formula, symmetry, system, method, phonon thermal conductivity κph in grains of size 100 nm [W/m-K], constant-volume heat capacity [MJ/(m³ K)]
Hf(SO4)2, Pnma, at 300 kelvin, DFT (r2SCAN), 1.2, 2.25
talc (Mg3Si4O10(OH)2), P-1, at 300 kelvin, r²SCAN+rVV10, 11, 2.39